First-principles data

crystal & symmetry & functional & remark & onset of direct absorption at 1 per μm [eV] & calculated onset above band gap [eV] & onset of direct absorption at 10 per μm [eV] & direct absorption at 589 nm [per μm] & efficiency of an ideal solar cell 0.5 μm thick by direct absorption [%] \\
\hline
delafossite YCuO$_2$ & R-3m, #166 & r²SCAN shifted to the HSE06 gap & - & 4.01 & 0.10 & 4.09 & 0.00 & 0.0 \\
RbCOF$_3$ & P2$_1$/c, #14 & r²SCAN shifted to the HSE06 gap & - & 8.41 & 0.10 & 10.34 & 0.00 & 0.0 \\
SrGe$_2$F$_6$ & C2/c, #15 & r²SCAN shifted to the HSE06 gap & - & 5.42 & 0.08 & 5.53 & 0.00 & 0.0 \\
K$_3$Na$_2$LiTeO$_6$ & Cc, #9 & r²SCAN shifted to the HSE06 gap & - & 4.89 & 0.74 & 5.46 & 0.00 & 0.0 \\
Li$_3$Mn(PO$_4$)$_2$ & C2/c, #15 & r²SCAN+U shifted to the HSE06 gap & - & 3.79 & 0.19 & 4.84 & 0.00 & 0.3 \\
Pb$_2$CdTeO$_6$ & C2/c, #15 & r²SCAN shifted to the HSE06 gap & - & 3.97 & 0.76 & 4.16 & 0.00 & 0.1 \\
C2HO2Cl3 & P21/c & r²SCAN+rVV10 shifted to the HSE06 gap & - & 6.12 & 0.05 & 6.34 & 0.00 & 0.0 \\
NaLaIn2Cl6 & #146 & r²SCAN+rVV10 shifted to the HSE06 gap & - & 4.40 & 0.02 & 4.45 & 0.00 & 0.0 \\
KHgCoCl5 & C2/c & r²SCAN+U+rVV10 shifted to the HSE06 gap & - & 3.58 & 0.43 & 3.92 & 0.00 & 1.0 \\
Cs$_2$KSr$_2$Cl$_7$ & I4/mmm, #139 & r²SCAN+rVV10 shifted to the HSE06 gap & - & 6.26 & 0.17 & 7.28 & 0.00 & 0.0 \\
LuAgO$_2$ & P6$_3$/mmc, #194 & r²SCAN shifted to the HSE06 gap & - & 4.57 & 1.03 & 4.86 & 0.00 & 0.0 \\
Lu(SeO3)F & P21/c & r²SCAN shifted to the HSE06 gap & - & 6.05 & 0.19 & 6.11 & 0.00 & 0.0 \\
C$_{10}$H$_{12}$N$_4$OS & P-1, #2 & r²SCAN+rVV10 shifted to the HSE06 gap & - & 4.56 & 0.23 & 4.77 & 0.00 & 0.0 \\
Ta$_3$AsP$_6$O$_{24}$ & R3, #146 & r²SCAN shifted to the HSE06 gap & - & 4.02 & 0.06 & 4.67 & 0.00 & 0.0 \\
Ca$_2$MoO$_5$ & C2, #5 & r²SCAN shifted to the HSE06 gap & - & 4.54 & 0.13 & 4.91 & 0.00 & 0.0 \\
Cs2KLaCl6 & P21/c & r²SCAN+rVV10 shifted to the HSE06 gap & - & 6.90 & 0.11 & 6.95 & 0.00 & 0.0 \\
TmVO4 & I41/amd & r²SCAN shifted to the HSE06 gap & 4f levels left out & 4.84 & 0.37 & 5.23 & 0.00 & 0.0 \\
Ag3FeV2O8 & C2/c & r²SCAN+U shifted to the HSE06 gap & - & 2.90 & 0.08 & 3.35 & 0.00 & 5.6 \\
Rb$_2$LiGa$_3$F$_{12}$ & R-3m, #166 & r²SCAN shifted to the HSE06 gap & - & 8.18 & 0.33 & 8.98 & 0.00 & 0.0 \\
C24H48N2O2 & P-1 & r²SCAN+rVV10 shifted to the HSE06 gap & - & 6.08 & 0.09 & 8.60 & 0.00 & 0.0 \\
KAgMgBr$_4$ & P2$_1$/m, #11 & r²SCAN+rVV10 shifted to the HSE06 gap & - & 4.46 & 0.25 & 5.35 & 0.00 & 0.0 \\
K$_2$ZnSnSe$_4$ & I-42m, #121 & r²SCAN+rVV10 shifted to the HSE06 gap & - & 2.87 & 0.15 & 3.16 & 0.00 & 5.6 \\
BiGaV$_2$O$_8$ & P-3m1, #164 & r²SCAN shifted to the HSE06 gap & - & 4.14 & 0.17 & 4.27 & 0.00 & 0.0 \\
RbClF$_4$ & C2/c, #15 & r²SCAN shifted to the HSE06 gap & - & 5.80 & 0.16 & 6.54 & 0.00 & 0.0 \\